Simulation summary

HSE06 predicts that Cs₃LaPu₂S₆ (C2/m) has a calculated Eg of 2.00 eV.

r²SCAN+rVV10 with HSE06 band edges predicts that Te_Zn in ordered Hg₀.₅Zn₀.₅Te (P4̄m2) (remark: further charges may be stable) has a (2+/+) defect level above the top of the valence band of 0.01 eV, a (2+/+) defect level below the bottom of the conduction band of 0.96 eV, a (+/0) defect level above the top of the valence band of 0.25 eV and a (+/0) defect level below the bottom of the conduction band of 0.72 eV.